First-principles data

[r2SCAN+SOC] forsterite (Mg2SiO4) [No. 62], holes: thermoelectric power (TEP) at 300 K with doping of 1e+18 per cubic centimetre = 616 μV/K, thermoelectric power (TEP) at 300 K with doping of 1e+19 per cubic centimetre = 418 μV/K, thermoelectric power (TEP) at 300 K with doping of 1e+20 per cubic centimetre = 227 μV/K, thermoelectric power (TEP) at 300 K with doping of 1e+21 per cubic centimetre = 77 μV/K
[r2SCAN+SOC] pyrargyrite (Ag3SbS3) [R3c], holes: thermoelectric power (TEP) at 300 K with doping of 1e+18 per cubic centimetre = 415 μV/K, thermoelectric power (TEP) at 300 K with doping of 1e+19 per cubic centimetre = 224 μV/K, thermoelectric power (TEP) at 300 K with doping of 1e+20 per cubic centimetre = 75 μV/K
[HSE06+SOC] Sr2CaMoO6 [No. 225], holes: thermoelectric power (TEP) at 300 K with doping of 1e+18 per cubic centimetre = 738 μV/K, thermoelectric power (TEP) at 300 K with doping of 1e+19 per cubic centimetre = 540 μV/K, thermoelectric power (TEP) at 300 K with doping of 1e+20 per cubic centimetre = 344 μV/K, thermoelectric power (TEP) at 300 K with doping of 1e+21 per cubic centimetre = 162 μV/K
[HSE06+SOC] Na2SiO2(OH)2·4H2O [No. 2], holes (remark: The holes are so heavy that they may hop rather than move in bands, which the calculation assumes): thermoelectric power (TEP) at 300 K with doping of 1e+18 per cubic centimetre = 780 μV/K, thermoelectric power (TEP) at 300 K with doping of 1e+19 per cubic centimetre = 581 μV/K, thermoelectric power (TEP) at 300 K with doping of 1e+20 per cubic centimetre = 383 μV/K, thermoelectric power (TEP) at 300 K with doping of 1e+21 per cubic centimetre = 182 μV/K